Calculated properties

Calculations on tetragonal YZr2N3 (yttrium zirconium nitride) in I4/mmm with DFT (PBEsol) yield a formation energy of -1.89 eV per atom.
With HSE06 hybrid DFT, we obtain for tetragonal Ga2Al3Sb5 (gallium aluminum antimonide) in I-4m2 a formation energy of -0.27 eV per atom.